Simulation summary

## beta-Cu<sub>2</sub>V<sub>2</sub>O<sub>7</sub>
r2SCAN results
electron effective mass m<sub>n</sub>* (density of states): 5.2 m₀
CB effective density of states at room temperature: 3e+20 cm^-3
ΔE to next CB (same spin): 0.05 eV
effective mass of a hole (m*<sub>h</sub>): 12 m₀
m<sub>h</sub>* (DOS): 7.6 m₀
N<sub>v</sub> at room temperature: 5.2e+20 cm^-3

## UNa<sub>3</sub>S<sub>4</sub> in P2/c, No. 13
r2SCAN results
electron effective mass m<sub>n</sub>* (density of states): 19 m₀
CB effective density of states at room temperature: 2.1e+21 cm^-3
ΔE to next CB (same spin): 0.00 eV
m<sub>h</sub>* (DOS): 27 m₀
N<sub>v</sub> at room temperature: 3.6e+21 cm^-3
energy offset ΔE to the next same-spin valence band: 0.00 eV

## KCuFe(PO4)2 in P21/c
r2SCAN+U results
electron effective mass m<sub>n</sub>* (density of states): 19 m₀
CB effective density of states at room temperature: 2e+21 cm^-3
ΔE to next CB (same spin): 0.00 eV
effective mass of a hole (m*<sub>h</sub>): 16 m₀
m<sub>h</sub>* (DOS): 10 m₀
N<sub>v</sub> at room temperature: 8.3e+20 cm^-3

## RbBaVS4 in P21/m
r2SCAN+rVV10 results
electron effective mass m<sub>n</sub>* (density of states): 3.5 m₀
CB effective density of states at room temperature: 1.7e+20 cm^-3
spacing of the two lowest CBs: 0.05 eV
effective mass of a hole (m*<sub>h</sub>): 1.6 m₀
m<sub>h</sub>* (DOS): 3.6 m₀
N<sub>v</sub> at room temperature: 1.7e+20 cm^-3

## Zn<sub>4</sub>As<sub>2</sub>Se in Cmcm, orthorhombic
r2SCAN results
electron effective mass m<sub>n</sub>* (density of states): 0.28 m₀
CB effective density of states at room temperature: 3.8e+18 cm^-3
spacing of the two lowest CBs: 0.08 eV
effective mass of a hole (m*<sub>h</sub>): 0.22 m₀
m<sub>h</sub>* (DOS): 0.40 m₀
N<sub>v</sub> at room temperature: 6.3e+18 cm^-3

## In<sub>2</sub>CrWO<sub>8</sub> in Cmmm, orthorhombic
r2SCAN+U results
electron effective mass m<sub>n</sub>* (density of states): 17 m₀
CB effective density of states at room temperature: 1.7e+21 cm^-3
ΔE to next CB (same spin): 1.05 eV
effective mass of a hole (m*<sub>h</sub>): 2.6 m₀
m<sub>h</sub>* (DOS): 2.4 m₀
N<sub>v</sub> at room temperature: 9.3e+19 cm^-3

## ilmenite-type ZnTiO<sub>3</sub>
r2SCAN results
electron effective mass m<sub>n</sub>* (density of states): 14 m₀
CB effective density of states at room temperature: 1.4e+21 cm^-3
spacing of the two lowest CBs: 0.06 eV
effective mass of a hole (m*<sub>h</sub>): 1.8 m₀
m<sub>h</sub>* (DOS): 6.3 m₀
N<sub>v</sub> at room temperature: 4e+20 cm^-3

## RbBiZn<sub>2</sub>Br<sub>8</sub> in R-3, rhombohedral
r2SCAN+rVV10 results
electron effective mass m<sub>n</sub>* (density of states): 1.3 m₀
CB effective density of states at room temperature: 3.6e+19 cm^-3
spacing of the two lowest CBs: 0.24 eV
effective mass of a hole (m*<sub>h</sub>): 5.1 m₀
m<sub>h</sub>* (DOS): 8.3 m₀
N<sub>v</sub> at room temperature: 6e+20 cm^-3

## NaLi<sub>2</sub>YAs<sub>2</sub> in P-3m1, trigonal
r2SCAN results
electron effective mass m<sub>n</sub>* (density of states): 1.4 m₀
CB effective density of states at room temperature: 3.9e+19 cm^-3
spacing of the two lowest CBs: 1.86 eV
effective mass of a hole (m*<sub>h</sub>): 0.31 m₀
m<sub>h</sub>* (DOS): 0.57 m₀
N<sub>v</sub> at room temperature: 1.1e+19 cm^-3

## half-Heusler HfRhBi
r2SCAN results
electron effective mass m<sub>n</sub>* (density of states): 0.19 m₀
CB effective density of states at room temperature: 2.1e+18 cm^-3
spacing of the two lowest CBs: 1.86 eV
effective mass of a hole (m*<sub>h</sub>): 0.44 m₀
m<sub>h</sub>* (DOS): 1.4 m₀
N<sub>v</sub> at room temperature: 4.1e+19 cm^-3

## Si<sub>6</sub>O<sub>7</sub>Cl<sub>10</sub> in P2<sub>1</sub>/m, monoclinic
r2SCAN+rVV10 results
electron effective mass m<sub>n</sub>* (density of states): 0.53 m₀
CB effective density of states at room temperature: 9.8e+18 cm^-3
spacing of the two lowest CBs: 0.15 eV
effective mass of a hole (m*<sub>h</sub>): 4.1 m₀
m<sub>h</sub>* (DOS): 4.1 m₀
N<sub>v</sub> at room temperature: 2.1e+20 cm^-3

## C<sub>12</sub>H<sub>28</sub>B<sub>10</sub>Si<sub>2</sub> in C2/m, monoclinic
r2SCAN+rVV10 results
electron effective mass m<sub>n</sub>* (density of states): 5.7 m₀
CB effective density of states at room temperature: 3.4e+20 cm^-3
spacing of the two lowest CBs: 0.01 eV
effective mass of a hole (m*<sub>h</sub>): 4.0 m₀
m<sub>h</sub>* (DOS): 5.1 m₀
N<sub>v</sub> at room temperature: 2.9e+20 cm^-3

## CsYCoSe3 in Cmcm
r2SCAN+rVV10 results
electron effective mass m<sub>n</sub>* (density of states): 5.9 m₀
CB effective density of states at room temperature: 3.6e+20 cm^-3
ΔE to next CB (same spin): 0.00 eV
effective mass of a hole (m*<sub>h</sub>): 1.0 m₀
m<sub>h</sub>* (DOS): 2.6 m₀
N<sub>v</sub> at room temperature: 1.1e+20 cm^-3

## Ti<sub>3</sub>V<sub>5</sub>O<sub>16</sub> in Cm, monoclinic
r2SCAN+U results
electron effective mass m<sub>n</sub>* (density of states): 6.6 m₀
CB effective density of states at room temperature: 4.3e+20 cm^-3
ΔE to next CB (same spin): 0.10 eV
exchange splitting between the conduction band minima of the two spin channels: 0.71 eV
effective mass of a hole (m*<sub>h</sub>): 7.8 m₀
m<sub>h</sub>* (DOS): 9.7 m₀

## Sr3Sc2O5Cl2 in I4/mmm
r2SCAN results
electron effective mass m<sub>n</sub>* (density of states): 1.5 m₀
CB effective density of states at room temperature: 4.6e+19 cm^-3
spacing of the two lowest CBs: 0.11 eV
effective mass of a hole (m*<sub>h</sub>): 1.8 m₀
m<sub>h</sub>* (DOS): 3.5 m₀
N<sub>v</sub> at room temperature: 1.7e+20 cm^-3

## KV<sub>2</sub>O<sub>4</sub>(SeO<sub>3</sub>) in Pnma, orthorhombic
r2SCAN+U results
electron effective mass m<sub>n</sub>* (density of states): 5.9 m₀
CB effective density of states at room temperature: 3.6e+20 cm^-3
ΔE to next CB (same spin): 0.00 eV
m<sub>h</sub>* (DOS): 24 m₀
N<sub>v</sub> at room temperature: 2.9e+21 cm^-3
energy offset ΔE to the next same-spin valence band: 0.00 eV

## olivine MnPO<sub>4</sub>
r2SCAN+U results
electron effective mass m<sub>n</sub>* (density of states): 4.0 m₀
CB effective density of states at room temperature: 2e+20 cm^-3
ΔE to next CB (same spin): 0.03 eV
effective mass of a hole (m*<sub>h</sub>): 1.5 m₀
m<sub>h</sub>* (DOS): 3.1 m₀
N<sub>v</sub> at room temperature: 1.4e+20 cm^-3

## UIn<sub>3</sub>Br<sub>2</sub>Cl<sub>6</sub> in C2/m, No. 12
r2SCAN+U results
electron effective mass m<sub>n</sub>* (density of states): 1.3 m₀
CB effective density of states at room temperature: 3.7e+19 cm^-3
ΔE to next CB (same spin): 0.02 eV
m<sub>h</sub>* (DOS): 18 m₀
N<sub>v</sub> at room temperature: 1.9e+21 cm^-3
energy offset ΔE to the next same-spin valence band: 0.00 eV

## CsFeScTe<sub>3</sub> in P2<sub>1</sub>/m, monoclinic
r2SCAN+rVV10 results
electron effective mass m<sub>n</sub>* (density of states): 5.7 m₀
CB effective density of states at room temperature: 3.4e+20 cm^-3
ΔE to next CB (same spin): 0.00 eV
effective mass of a hole (m*<sub>h</sub>): 0.59 m₀
m<sub>h</sub>* (DOS): 1.2 m₀
N<sub>v</sub> at room temperature: 3.1e+19 cm^-3

## PbFe(TeO<sub>3</sub>)<sub>2</sub> in C2/c, monoclinic
r2SCAN+U+rVV10 results
electron effective mass m<sub>n</sub>* (density of states): 0.68 m₀
CB effective density of states at room temperature: 1.4e+19 cm^-3
ΔE to next CB (same spin): 0.63 eV
exchange splitting between the conduction band minima of the two spin channels: 0.05 eV
effective mass of a hole (m*<sub>h</sub>): 13 m₀
m<sub>h</sub>* (DOS): 10 m₀

## Na<sub>3</sub>SbO<sub>4</sub> in P2/c, monoclinic
r2SCAN results
electron effective mass m<sub>n</sub>* (density of states): 0.41 m₀
CB effective density of states at room temperature: 6.5e+18 cm^-3
spacing of the two lowest CBs: 2.59 eV
effective mass of a hole (m*<sub>h</sub>): 7.4 m₀
m<sub>h</sub>* (DOS): 15 m₀
N<sub>v</sub> at room temperature: 1.5e+21 cm^-3

## C<sub>9</sub>H<sub>12</sub>INO<sub>3</sub> in P2<sub>1</sub>, monoclinic
r2SCAN+rVV10 results
electron effective mass m<sub>n</sub>* (density of states): 7.0 m₀
CB effective density of states at room temperature: 4.6e+20 cm^-3
spacing of the two lowest CBs: 0.06 eV
effective mass of a hole (m*<sub>h</sub>): 15 m₀
m<sub>h</sub>* (DOS): 9.6 m₀
N<sub>v</sub> at room temperature: 7.5e+20 cm^-3

## Li<sub>2</sub>GdIO<sub>6</sub> in R-3, rhombohedral
r2SCAN results
electron effective mass m<sub>n</sub>* (density of states): 1.3 m₀
CB effective density of states at room temperature: 3.6e+19 cm^-3
ΔE to next CB (same spin): 2.91 eV
exchange splitting between the conduction band minima of the two spin channels: 0.21 eV
effective mass of a hole (m*<sub>h</sub>): 3.3 m₀
m<sub>h</sub>* (DOS): 5.0 m₀

## C<sub>17</sub>H<sub>11</sub>BrN<sub>2</sub> in P-1, triclinic
r2SCAN+rVV10 results
electron effective mass m<sub>n</sub>* (density of states): 3.2 m₀
CB effective density of states at room temperature: 1.4e+20 cm^-3
spacing of the two lowest CBs: 0.34 eV
effective mass of a hole (m*<sub>h</sub>): 5.3 m₀
m<sub>h</sub>* (DOS): 6.0 m₀
N<sub>v</sub> at room temperature: 3.7e+20 cm^-3

## BaBeS<sub>2</sub> in Ama2, orthorhombic
r2SCAN results
electron effective mass m<sub>n</sub>* (density of states): 2.5 m₀
CB effective density of states at room temperature: 9.7e+19 cm^-3
spacing of the two lowest CBs: 0.15 eV
effective mass of a hole (m*<sub>h</sub>): 1.0 m₀
m<sub>h</sub>* (DOS): 2.4 m₀
N<sub>v</sub> at room temperature: 9.4e+19 cm^-3

## C<sub>6</sub>H<sub>8</sub>Ag<sub>5</sub>N<sub>3</sub>O<sub>11</sub>S<sub>2</sub> in C2/m, monoclinic
r2SCAN+rVV10 results
electron effective mass m<sub>n</sub>* (density of states): 8.3 m₀
CB effective density of states at room temperature: 6e+20 cm^-3
spacing of the two lowest CBs: 0.02 eV
effective mass of a hole (m*<sub>h</sub>): 4.0 m₀
m<sub>h</sub>* (DOS): 5.6 m₀
N<sub>v</sub> at room temperature: 3.3e+20 cm^-3

## AgPtGaO<sub>4</sub> in Imma, orthorhombic
r2SCAN results
electron effective mass m<sub>n</sub>* (density of states): 0.56 m₀
CB effective density of states at room temperature: 1e+19 cm^-3
spacing of the two lowest CBs: 0.50 eV
effective mass of a hole (m*<sub>h</sub>): 2.8 m₀
m<sub>h</sub>* (DOS): 4.5 m₀
N<sub>v</sub> at room temperature: 2.4e+20 cm^-3

## AuGe(PO<sub>4</sub>)<sub>2</sub> in C2/m, monoclinic
r2SCAN results
electron effective mass m<sub>n</sub>* (density of states): 5.4 m₀
CB effective density of states at room temperature: 3.1e+20 cm^-3
ΔE to next CB (same spin): 3.11 eV
effective mass of a hole (m*<sub>h</sub>): 3.5 m₀
m<sub>h</sub>* (DOS): 3.8 m₀
N<sub>v</sub> at room temperature: 1.8e+20 cm^-3

## Ba<sub>2</sub>YInSe<sub>5</sub> in Cmc2<sub>1</sub>, orthorhombic
r2SCAN+rVV10 results
electron effective mass m<sub>n</sub>* (density of states): 0.28 m₀
CB effective density of states at room temperature: 3.6e+18 cm^-3
spacing of the two lowest CBs: 0.52 eV
effective mass of a hole (m*<sub>h</sub>): 1.0 m₀
m<sub>h</sub>* (DOS): 1.3 m₀
N<sub>v</sub> at room temperature: 3.6e+19 cm^-3

## Li<sub>2</sub>PdP<sub>2</sub>O<sub>7</sub> in Imma, orthorhombic
r2SCAN results
electron effective mass m<sub>n</sub>* (density of states): 6.7 m₀
CB effective density of states at room temperature: 4.4e+20 cm^-3
spacing of the two lowest CBs: 0.24 eV
effective mass of a hole (m*<sub>h</sub>): 1.3 m₀
m<sub>h</sub>* (DOS): 7.3 m₀
N<sub>v</sub> at room temperature: 4.9e+20 cm^-3

## VCeTlCl₆ in P3̄1c
r2SCAN+U+rVV10 results
electron effective mass m<sub>n</sub>* (density of states): 36 m₀
CB effective density of states at room temperature: 5.5e+21 cm^-3
ΔE to next CB (same spin): 0.00 eV
m<sub>h</sub>* (DOS): 26 m₀
N<sub>v</sub> at room temperature: 3.4e+21 cm^-3
energy offset ΔE to the next same-spin valence band: 0.00 eV

## KLiCrO<sub>4</sub> in Pna2<sub>1</sub>, orthorhombic
r2SCAN results
electron effective mass m<sub>n</sub>* (density of states): 13 m₀
CB effective density of states at room temperature: 1.2e+21 cm^-3
spacing of the two lowest CBs: 0.00 eV
effective mass of a hole (m*<sub>h</sub>): 14 m₀
m<sub>h</sub>* (DOS): 17 m₀
N<sub>v</sub> at room temperature: 1.8e+21 cm^-3